First-principles data

| compound | symmetry | method | volume of the unit cell [Å³] | number of formula units Z | volume per atom [Å³] |
|---|---|---|---|---|---|
| orthorhombic dicadmium stannate | - | DFT-HSE06 | 177.3 | 2 | 12.66 |
| Mg4LaAl3 | P4/mmm | DFT-PBEsol | 189.1 | 1 | 23.64 |